{"compound": "VV⁰ in 3C-SiC with back Sn at (0, −2, −2)% strain, 2% ¹³C and 2.5% ²⁹Si", "method": "VASP (HSE06) and PyCCE", "contact coupling a of ¹³C at C1 [MHz]": 100, "nuclear memories per centre": 0.438, "Ramsey time T2* [µs]": 2.06}